- Pt2Ba3O9 (#167): r²SCAN (remark: without LO-TO splitting) highest phonon wavenumber at q = 0 (without LO–TO splitting) 664 cm-1
- PdCo5 (#123): GGA-PBEsol (remark: without LO-TO splitting) highest phonon wavenumber at q = 0 (without LO–TO splitting) 264 cm-1
- Ni2Ti (#227), +1.6% [001] uniaxial strain: r²SCAN (remark: without LO-TO splitting) highest phonon wavenumber at q = 0 (without LO–TO splitting) 408 cm-1
- CdCu4Sc (#216), +2.4% biaxial strain parallel to (110): PET-MAD-S 1.6 (machine-learned potential) (remark: without LO-TO splitting) highest phonon wavenumber at q = 0 (without LO–TO splitting) 292 cm-1